Calculated properties

LiAmTiO4 (P4/nmm) was studied in r2SCAN, where its calculated band gap equals 0.00 eV.

A V(Mg) center in MgCN2 (magnesium carbodiimide) (R-3m, No. 166) (at the defect's most favorable μ limit) was studied in r2SCAN with HSE06 band edges (remark: further charges may be stable), where its midgap formation energy equals 3.29 eV.